DFT results

- SiSeS (space group I212121): PET-OMAD-S (machine-learned potential) mean coefficient of linear thermal expansion at room temperature 20.61 ppm/°C, overall Grueneisen parameter (T = 300 K) 0.904, isobaric heat capacity Cp at room temperature 65.34 J/(mol K), S(298.15 K) 87.06 J/(mol K)
- GaBN2 (space group Cm): r2SCAN mean coefficient of linear thermal expansion at room temperature 4.287 ppm/°C, overall Grueneisen parameter (T = 300 K) 1.207, isobaric heat capacity Cp at room temperature 56.84 J/(mol K), S(298.15 K) 41.12 J/(mol K)
- rocksalt rubidium hydride (RbH) (space group Fm-3m): PET-OMAD-S (machine-learned potential) (remark: doubtful) mean coefficient of linear thermal expansion at room temperature 32.08 ppm/°C, overall Grueneisen parameter (T = 300 K) 1.078, isobaric heat capacity Cp at room temperature 39.96 J/(mol K), S(298.15 K) 64.96 J/(mol K)
- NiPdO2 (space group I4_122): PBEsol mean coefficient of linear thermal expansion at room temperature 5.487 ppm/°C, overall Grueneisen parameter (T = 300 K) 1.058, isobaric heat capacity Cp at room temperature 76.60 J/(mol K), S(298.15 K) 75.08 J/(mol K)